PtPd3Bi8(0001) (No. 148), 7.8 Å thick layer by HISS → calculated band gap 0.00 eV
uranium nitride chloride (UNCl) (No. 129) by rVV10+SOC (remark: doubtful) → calculated band gap 0.00 eV